Simulation summary

formula	symmetry	system	functional	remark	highest zone-center phonon frequency [cm⁻¹]
rhombohedral Al1 As3 Ga3 Sb1	R3m	+1.2% [0001]/[1-100] shear strain	PBEsol	without LO-TO splitting	337
orthorhombic Cd2 Ga1 N4 P1	Pmn2_1	at the lattice parameters of Cd2InPN4	PBEsol	without LO-TO splitting	833
trigonal Co1 I1 O6 Sr1	P312	at the lattice parameters of SrRhO6I	PBEsol	without LO-TO splitting	645
orthorhombic Cd1 Mg3 Te4	Pmm2	-	PBEsol	without LO-TO splitting	272
tetragonal In1 O8 P2 Y1	I-4m2	-	r²SCAN	without LO-TO splitting	1074
hexagonal Pt2 Sc1 Zn3	P6/mmm	(0001) plane strained biaxially by +1%	PET-MAD-S 1.6 (machine-learned potential)	without LO-TO splitting	289
Sn3S5Se	P31m	-	PET-OMAD-S+D3(BJ) (machine-learned potential)	without LO-TO splitting	325
monoclinic Ga2 Mn3 O8	C2/m	-	r2SCAN+U	without LO-TO splitting	767
hexagonal As1 Ir1 Zr1	P-62m	-	PET-MAD-S 1.6 (machine-learned potential)	without LO-TO splitting	241
cubic Ag1 Ba2 O6 Re1	Fm-3m	-	vdW-DF-cx	without LO-TO splitting	818
monoclinic F6 N1 S2 Sb1	C2/m	P = 2 GPa	PET-OMat-S+D3(BJ) (machine-learned potential)	without LO-TO splitting	1520
cubic Al1 Pd7	Fm-3m	-	PBEsol	without LO-TO splitting	252
triclinic In2 S1 Se5	P1	uniaxial [001] strain of +2%, laterally clamped	r2SCAN+D3(BJ)	without LO-TO splitting	295
monoclinic Cs2 O2 Se2 U1	C2/m	-	r2SCAN+rVV10	without LO-TO splitting	814
monoclinic C10H8CdN2O2S2	P2_1/c	-	r2SCAN+rVV10	without LO-TO splitting	3233
orthorhombic Ga1 Te3 Y1	Cmc2_1	-	HSE06+D3(BJ)	without LO-TO splitting	235